Computed values

When NaSn$_2$ (space group P4/nmm) is calculated with r2SCAN, the volume of the conventional unit cell (Z = 2) is 186.7 Å³. We ran PBEsol on CaCuBi (space group P-62m) and found that its volume of the conventional unit cell (Z = 3) is 205.0 Å³. When PtSi (space group F-43m) is calculated with r2SCAN, the volume of the conventional unit cell (8 atoms) is 156.7 Å³. When Y$_2$ScInN$_4$ (space group Pmm2) is calculated with r2SCAN+D3(BJ), the volume of the conventional unit cell (16 atoms) is 212.3 Å³.